crystal  space group  theory  total spin moment per formula unit [μB]
MnF2 (manganese(II) fluoride)  Fd-3m, No. 227  HSE06  0.00
LaNiSnH2  P6_3/mmc, No. 194  r2SCAN+rVV10  0.00